At the WC level, B1 ScAs shows a density of electronic states g(E) within roughly 0.2 eV on either side of the Fermi level of 0.136 states/eV per atom, a Drude plasma energy ħω_p averaged over directions of 3.115 eV and a direction-averaged ρλ of 37.38 10⁻¹⁶ Ω m².
According to PBE, the (100) surface of Ni3Pd (Pmmn) (6.3 Å film) has a density of electronic states g(E) within roughly 0.2 eV on either side of the Fermi level of 2.072 states/eV per atom, a spin polarisation near the Fermi level of -84.59 % and a maximum spin magnetic moment on a single atom of 0.799 μB.
According to PBEsol, fcc Ca (Fm-3m) (+1.5% shear strain between [001] and [110]) has a density of electronic states g(E) within roughly 0.2 eV on either side of the Fermi level of 1.238 states/eV per atom, a Drude plasma energy ħω_p averaged over directions of 4.111 eV, a direction-averaged ρλ of 11.71 10⁻¹⁶ Ω m², an E(ε) − E(0) of 0.412 meV atom⁻¹ and a shear stress of 0.225 GPa.
At the PBEsol level, Li3Al5 (P2/m) (remark: doubtful) shows a density of electronic states g(E) within roughly 0.2 eV on either side of the Fermi level of 0.382 states/eV per atom.
At the PBE level, hexagonal Ni3N shows a density of electronic states g(E) within roughly 0.2 eV on either side of the Fermi level of 0.598 states/eV per atom.
At the PBE level, the (11-20) surface plane of CuCo (R-3m) (5.0 Å film) shows a density of electronic states g(E) within roughly 0.2 eV on either side of the Fermi level of 1.033 states/eV per atom, a spin polarisation near the Fermi level of -60.59 % and a maximum spin magnetic moment on a single atom of 1.870 μB.
According to PBE, the (001) surface of Mg2AgCuAs2 (P-4m2) (19.9 Å film) has a density of electronic states g(E) within roughly 0.2 eV on either side of the Fermi level of 0.083 states/eV per atom.
According to rev-vdW-DF2, Ta2MoC3 (P-3m1) has a density of electronic states g(E) within roughly 0.2 eV on either side of the Fermi level of 0.402 states/eV per atom.
According to r2SCAN, hexagonal ReB2 (P63/mmc) has a density of electronic states g(E) within roughly 0.2 eV on either side of the Fermi level of 0.198 states/eV per atom, a Drude plasma energy ħω_p averaged over directions of 6.189 eV, an ab-plane unscreened plasma frequency of 4.587 eV, a Drude plasma energy ħω_p along the c axis of 8.534 eV, a direction-averaged ρλ of 11.09 10⁻¹⁶ Ω m² and a ρ0λ within the basal plane of 17.73 10⁻¹⁶ Ω m².
At the PBEsol level, Al4N3As (R3m) shows a density of electronic states g(E) within roughly 0.2 eV on either side of the Fermi level of 0.111 states/eV per atom.
According to PBE, TiTa2C3 (I4/mmm) has a density of electronic states g(E) within roughly 0.2 eV on either side of the Fermi level of 0.320 states/eV per atom.
At the LDA (VWN) level, a (101) film of RuNi (about 8 Å thick ({111} on the underlying cubic axes), with Cu for the outermost Ni) shows a density of electronic states g(E) within roughly 0.2 eV on either side of the Fermi level of 1.317 states/eV per atom.
At the PBEsol level, B2 AgSc (Pm-3m) shows a density of electronic states g(E) within roughly 0.2 eV on either side of the Fermi level of 0.833 states/eV per atom and a mean Fermi velocity ⟨vF⟩ of 4.472 10⁵ m/s.
At the PBE level, AlRu (P63/mmc) (on the lattice of AgAl) shows a density of electronic states g(E) within roughly 0.2 eV on either side of the Fermi level of 1.186 states/eV per atom and a mean Fermi velocity ⟨vF⟩ of 3.172 10⁵ m/s.
According to PBEsol, a (0001) thin film of RhPt2 (about 14 Å thick ({111} on the underlying cubic axes), with Au for the outermost Pt) has a density of electronic states g(E) within roughly 0.2 eV on either side of the Fermi level of 1.597 states/eV per atom.
At the r2SCAN level, CaF2-type CoSi2 (at 8 GPa) shows a density of electronic states g(E) within roughly 0.2 eV on either side of the Fermi level of 0.309 states/eV per atom, a mean Fermi velocity ⟨vF⟩ of 8.064 10⁵ m/s, a Drude plasma energy ħω_p averaged over directions of 6.712 eV and a direction-averaged ρλ of 9.120 10⁻¹⁶ Ω m². Experimentally, CoSi2 (Fm-3m) at ambient pressure has a plasma energy of 5.8 eV (optical).
At the r2SCAN level, B1 LaP (at 8 GPa) (remark: doubtful) shows a density of electronic states g(E) within roughly 0.2 eV on either side of the Fermi level of 0.065 states/eV per atom.
At the LDA level, a nanosheet of NbS2 (two layers, turned 180°, S over Nb) shows a density of electronic states g(E) within roughly 0.2 eV on either side of the Fermi level of 0.828 states/eV per atom and a binding energy per unit area between the two layers of 0.252 J m-2.
At the PBE level, tetragonal HfH2 (+1.6% biaxial strain in the (001) plane) shows a density of electronic states g(E) within roughly 0.2 eV on either side of the Fermi level of 0.148 states/eV per atom.
According to PBEsol, AlYGe (I41md) (on the lattice of LaAlGe) (remark: doubtful) has a density of electronic states g(E) within roughly 0.2 eV on either side of the Fermi level of 0.220 states/eV per atom.
At the PBE level, Al3AgCo (P3m1) (on the lattice of CoCuAl3) shows a density of electronic states g(E) within roughly 0.2 eV on either side of the Fermi level of 0.253 states/eV per atom.
According to WC, hexagonal close-packed Pt has a density of electronic states g(E) within roughly 0.2 eV on either side of the Fermi level of 1.721 states/eV per atom and a mean Fermi velocity ⟨vF⟩ of 3.563 10⁵ m/s.
According to SCAN, AlNbTe4 (P2/m) has a density of electronic states g(E) within roughly 0.2 eV on either side of the Fermi level of 0.326 states/eV per atom.
At the r2SCAN level, CsCl-type PdCa (Pm-3m) (remark: doubtful: the k-mesh, or the interpolation on it, may be too coarse) shows a density of electronic states g(E) within roughly 0.2 eV on either side of the Fermi level of 0.347 states/eV per atom and a mean Fermi velocity ⟨vF⟩ of 7.082 10⁵ m/s.